CuBiSF2 [Cmcm] | r²SCAN | electronic part of the relative permittivity (ε_el) 5.56 | ε_ionic 51.0 | optical index n 2.36 | n_max − n_min 0.205 | sub-bandgap reflectance 0.163 | electronic polarisability 12.7 Å³ per formula unit
Mg2SiO4 (magnesium orthosilicate) [Cmc2_1] | r2SCAN0 | electronic part of the relative permittivity (ε_el) 2.94 | frequency of the lowest-lying optic mode at the zone centre 108 cm^-1 | frequency of the highest optical mode at the Γ point (LO–TO splitting included) 967 cm^-1